First-principles data

1. rhombohedral VTaSi2 (R-3m): r2SCAN cell volume V (hexagonal axes, Z = 3) 187.6 Å³
2. orthorhombic ordered Ba0.5Sr0.5TiO3 (Imm2): PBEsol volume of the unit cell (20 atoms) 245.2 Å³
3. rhombohedral Bi2SrS4 (R-3m): HSE06+D3(BJ) volume of the conventional unit cell (hexagonal axes) 528.9 Å³, number of atoms in the cell 21
4. tetragonal VWC2 (P-4m2): r2SCAN volume of the unit cell 48.36 Å³, number of formula units Z 1, volume per atom 12.09 Å³
5. monoclinic PtPd3Sr4As4 (C2): MACE-MPA-0 (machine-learned potential) volume of the unit cell (24 atoms) 575.7 Å³
6. trigonal ordered Hf0.2Zr0.8Se2 (P-3m1): rVV10 unit-cell volume (15 atoms) 389.8 Å³, volume per atom 25.99 Å³
7. monoclinic VHfTe4 (P2/m): r2SCAN+rVV10 volume of the unit cell 168.9 Å³, number of atoms in the cell 6
8. orthorhombic SnSi3 (Pmn2_1): r2SCAN cell volume V 186.7 Å³, number of formula units Z 2